{"compound": "NiGe2", "space_group": "I4/mcm, no. 140", "method": "r²SCAN+rVV10", "unit cell volume [Å³]": 171.0, "number of formula units Z": 4, "volume per atom [Å³]": 14.25}
{"compound": "LiAu2ZnAl", "space_group": "P3m1, no. 156", "method": "DFT (PBEsol)", "unit-cell volume (5 atoms) [Å³]": 83.20}